Calculated properties

Within r2SCAN, NiPd₃Zn (Cmmm) is found to have a volume of the unit cell (Z = 4) of 276.6 Å³ and a volume per atom of 13.83 Å³.